Calculated properties

TiCu$_{2}$Ni$_{3}$ (Imm2) by PBEsol -> volume of the unit cell 140.2 Å³, number of atoms in the cell 12, volume per atom 11.68 Å³